First-principles data

1. FePtNi2 in No. 166: r2SCAN+rVV10 (remark: another spin order may be lower) net moment 4.62 μB/formula unit